DFT results

tetragonal Ba4HfTi3O12 (I4mm), Ba 3d5/2 core electrons by HSE06 -> binding energy E_B (E_VBM = 0) 772.70 eV
rhombohedral BaCu2Al (R-3m) by LDA -> density of states N(E) averaged over approximately E_F ± 0.2 eV 0.517 states/eV per atom, average Fermi velocity 5.577 10⁵ m/s
monoclinic LaYBi2 (C2/m) by HSE06 -> V/N 33.9 Å³ per atom
monoclinic KGd(CO3)2 (C2/c) by r²SCAN -> critical temperature for antiferromagnetic order 0.45 K, magnetic ordering temperature in the mean-field approximation 0.96 K, θ_CW -1.2 K, spin wave (SW) bandwidth W_SW 0.078 meV, highest magnon speed 0.039 km/s, lowest magnon propagation speed 0.02 km/s
C2H12Cl4N4O2OsS2 (P-4) by r2SCAN+rVV10 -> cohesion energy calculated with SO coupling 3.83 eV atom⁻¹
rhombohedral GaAl6As7 (R3m) by PET-OMat-S (machine-learned potential) -> minimum optical phonon frequency ω_min at the Γ point (imaginary modes negative) 37.96 cm-1, direction-averaged lattice contribution to the thermal conductivity at 300 K 40.57 W/mK, lattice thermal conductivity perpendicular to the c axis at 300 K 44.96 W/mK, c-axis phonon thermal conductivity κ_ph at T = 300 K 31.79 W/mK, lattice thermal conductivity (κ_xx + κ_yy + κ_zz)/3 at 300 K with one isotope per element 40.78 W/mK
orthorhombic K3Au5In (Imma) by r²SCAN -> G 19 GPa, Young's modulus E 49 GPa
La3Ni2Zn2Si4 (Immm) by r²SCAN -> mean ε2 over 800–2500 nm (interband only, no Drude term) 25
monoclinic C14H13IN2O5 (Cc) by r2SCAN+rVV10 shifted to the HSE06 gap -> direct absorption edge (α = 1 μm⁻¹) 4.05 eV, calculated absorption onset energy minus bandgap 0.03 eV, direct absorption edge (α = 10 μm⁻¹) 4.48 eV, optical absorption coefficient for vertical transitions at a wavelength of 589 nm 0.00 per μm, maximum theoretical PV efficiency for a 0.5-micrometer-thick absorber (direct absorption only) 0.0 %
hexagonal Sc3Mg3IrGe2 (P-62m) by r²SCAN -> mean ε2 over 800–2500 nm (interband only, no Drude term) 27
Hf2TiMnAl3 (P6mm) by LDA (remark: doubtful) -> formation enthalpy -0.28 eV atom⁻¹
monoclinic YZr4N4 (C2/m), spin-orbit: if heavy by linear response in r2SCAN -> electron-phonon interaction constant λ 0.71
fcc Cu(100)/tetragonal TaAs(001) junction, coincidence cell 2 by r2SCAN+rVV10 -> shortest interatomic distance across the interface 2.71 angstrom, Φ(film) − Φ(substrate) 0.445 eV
Sc2NiPt3 (Cmmm) by r²SCAN -> C11 256 GPa, C12 132 GPa, C13 153 GPa, C22 260 GPa, C23 131 GPa, C33 269 GPa
orthorhombic CeYbCuTe3 (Cmcm) by r2SCAN+rVV10 -> Ce spin moment magnitude (with SOC) 1.05 μB
monoclinic CsNpV2O8 (C2/m) by r2SCAN+U -> V 3d orbital occupancy per atom 2.9, normalized first moment of the occupied V 3d projected density of states about the VBM -3.80 eV, O 2p orbital occupancy per atom 4.7, normalized first moment of the occupied O 2p projected density of states about the VBM -2.91 eV
davidlloydite (Zn3(AsO4)2·4H2O), negative charge carriers (e⁻) by HSE06 + spin-orbit coupling -> maximum PF/τ at 300 K 2.7 ×10¹⁰ W/(m K² s), maximum PF/τ at 600 K 7.6 ×10¹⁰ W/(m K² s), maximum PF/τ at 900 K 14 ×10¹⁰ W/(m K² s)
monoclinic CdGa2SnP4 (Pc) by Boltzmann equation in r2SCAN+rVV10 -> relative coherence contribution to the lattice thermal conductivity at 300 K (BTE, r2SCAN) 0.31 %, κ_ph anisotropy ratio (max/min, 300 K, r2SCAN-BTE) 1.16, lattice contribution to the thermal conductivity along the least conducting axis at 300 K, calculated by solving the BTE with the r²SCAN functional 21.97 W/mK, average relative linewidth ⟨Γ/ω⟩ at 300 K from the r2SCAN phonon Boltzmann equation 0.38 %, average lattice thermal conductivity at 300 K (r2SCAN+rVV10) 23.4 W/mK
Li2In2GeSe6 (Cc) by rVV10 -> formation enthalpy -0.66 eV atom⁻¹
BaCa2MnPHF4 (R-3m), (0001) surface by r²SCAN -> surface energy 0.27 J/m^2
tetragonal La12Ru3In2 (I4/mmm) by r²SCAN -> EFG tensor eigenvalue V_zz for In 6.37 ×10²¹ V/m², EFG asymmetry parameter η at the In site 0.99, absolute value of eQV_zz/h at the indium nucleus 119 MHz, highest zero-field quadrupole resonance frequency of the In nuclei 18.2 MHz
CdZnTe2 (R3m), Li on Zn's site by DD-RSH-CAM -> (0/−1) thermodynamic transition level above the valence band edge 0.06 eV, (0/−1) thermodynamic transition level below the conduction band edge 2.05 eV
rhombohedral TaMo6 (R-3m), +2% biaxial strain in the (0001) plane, other dimensions held by r²SCAN (remark: without LO-TO splitting) -> top zone-centre optical mode 225 cm-1
tetragonal ZrCoPt2 (P4/mmm) by r²SCAN -> max. atomic-sphere spin moment m_s 1.64 μB
hexagonal Sc2CSb (P6_3/mmc) by r²SCAN -> Im ε_inter at ħω = 0.5 eV 26, Im ε_inter at ħω = 0.75 eV 27, Im ε_inter at ħω = 1 eV 35, Im ε_inter at ħω = 1.25 eV 20, Im ε_inter at ħω = 1.5 eV 15, Im ε_inter at ħω = 2 eV 13
BiMgRh2O6 (R3) by HSE06 -> calculated minimum direct band gap 1.09 eV
tetragonal Mg2HgZnSe4 (P-4m2) by BEEF-vdW -> m_e* 0.12 m_e
β-gallia, carbon–zirconium complex (C_O–Zr_Ga) by r²SCAN (remark: C_O–Zr_Ga(+5) has rearranged away from the named sites; C_O–Zr_Ga(+5) may not be converged; C_O–Zr_Ga(+4) has rearranged away from the named sites; C_O–Zr_Ga(+4) may not be converged) -> (+5/+4) thermodynamic transition level above the valence band edge 0.81 eV
orthorhombic ZrZnIn (Cmmm) by r²SCAN -> V/N 19.6 Å³ per atom
hexagonal Ta3IrGa5 (P-62m) by HSE06 -> formation enthalpy -0.23 eV atom⁻¹
ZrNi2Ga/GaN(000-1) Schottky junction by r²SCAN -> interface energy 0.61 J/m^2
Zr6RhAu5 (C2/m) by r²SCAN -> average Bader volume of Zr 14.7 Å³, average Bader volume of Rh 22.7 Å³, average Bader volume of Au 24.4 Å³